With GGA-PBE, we obtain for As2 Ba1 Mn1 Pd1 in P4/mmm a unit cell volume of 454.2 Å³, a number of formula units Z of 4 and a volume per atom of 22.71 Å³.

Calculations on Cu2CdSiSeTe3 in Cm with HSE yield a unit cell volume of 429.1 Å³, a number of atoms in the cell of 16 and a volume per atom of 26.82 Å³.

With AM05, we obtain for Al3 Ga1 Ru2 in C2 a unit cell volume of 164.0 Å³ and a number of formula units Z of 2.

Calculations on As2 Ga1 Ru3 in P212121 with r2SCAN+rVV10 yield a unit cell volume (Z = 4) of 350.4 Å³.

With SevenNet-l3i5 (machine-learned potential), we obtain for Mn3 Sn2 V3 in Amm2 a unit cell volume (16 atoms) of 233.0 Å³ and a volume per atom of 14.56 Å³.

Calculations on S1 Se3 in Im-3m with rev-vdW-DF2 yield a unit cell volume of 172.2 Å³, a number of formula units Z of 2 and a volume per atom of 21.52 Å³.

With r2SCAN+rVV10, we obtain for BaCuSb in P63/mmc a unit cell volume (6 atoms) of 172.3 Å³ and a volume per atom of 28.71 Å³.

Calculations on Nd2AlO3N in I4mm with r²SCAN yield a unit cell volume of 172.5 Å³, a number of atoms in the cell of 14 and a volume per atom of 12.32 Å³.

Calculations on Cu4 Mg3 S5 Se2 in R3m with MACE-MPA-0 (machine-learned potential) yield a unit cell volume (hexagonal axes, Z = 3) of 891.2 Å³.

Calculations on Hg1 Li1 in P63/mmc with r²SCAN yield a unit cell volume of 80.60 Å³, a number of atoms in the cell of 4 and a volume per atom of 20.15 Å³.

Calculations on Cl1 Rb1 in Pm-3m with GGA-PBE yield a unit cell volume of 63.98 Å³ and a number of atoms in the cell of 2.

With GGA-PBE, we obtain for Al1 Lu1 O3 in P63/mmc a unit cell volume (Z = 2) of 116.9 Å³.